Calculated properties

Within r2SCAN+rVV10, SrIrGe in P4/nmm (remark: metallic, and in good metals electrons carry most of the heat) is found to have a bulk over shear modulus of 1.14, a longitudinal sound speed of 3.17 km/s, a transverse sound speed of 2.02 km/s, a mean sound speed of 2.22 km/s, a Debye temperature of 229 K and a minimum lattice thermal conductivity of 0.48 W/(m K). Within DFT-r2SCAN, PdYAs in No. 62 (remark: metallic, and in good metals electrons carry most of the heat) is found to have a bulk over shear modulus of 2.07, a longitudinal sound speed of 4.92 km/s, a transverse sound speed of 2.67 km/s, a mean sound speed of 2.97 km/s, a Debye temperature of 331 K and a minimum lattice thermal conductivity of 0.79 W/(m K). Within DFT-r2SCAN, NiTm2As2 in No. 194 (remark: metallic, and in good metals electrons carry most of the heat) is found to have a bulk over shear modulus of 1.93, a longitudinal sound speed of 4.43 km/s, a transverse sound speed of 2.45 km/s, a mean sound speed of 2.73 km/s, a Debye temperature of 301 K and a minimum lattice thermal conductivity of 0.71 W/(m K). Ni2Zr4S in No. 12 was studied in DFT-r2SCAN (remark: metallic, and in good metals electrons carry most of the heat), where its bulk over shear modulus equals 2.58, its longitudinal sound speed equals 5.49 km/s, its transverse sound speed equals 2.77 km/s, its mean sound speed equals 3.11 km/s, its Debye temperature equals 351 K and its minimum lattice thermal conductivity equals 0.88 W/(m K).